PBEsol run on LaRu3Si2 (space group P6/mmm) finished: conventional cell volume = 97.98 Å³, number of atoms in the cell = 6
PET-OMAD-S (machine-learned potential) run on Al₄NAs₃ (space group I4̄2m, no. 121) finished: conventional cell volume (Z = 2) = 302.1 Å³
PBEsol run on Cu₂MnGaTe₄ (space group I4̄, no. 82) finished: conventional cell volume = 422.8 Å³, number of atoms in the cell = 16
SevenNet-l3i5 (machine-learned potential) run on BaZrO₃ (barium zirconate) (space group I4/mcm, no. 140) finished: conventional cell volume = 307.9 Å³, number of atoms in the cell = 20